At the the study of adsorption in HSE06+D4 (starting from r2SCAN's structures) level, the (2-1-14) face of trigonal V6C5 shows an energy of adsorption of oxygen from D4-corrected HSE06 of -0.86 eV.
At the the study of adsorption in HSE06+D4 (starting from r2SCAN's structures) level, the (0001) face of CsTa12Ge3C6Se6 [#189] shows an energy of adsorption of oxygen from D4-corrected HSE06 of 2.53 eV.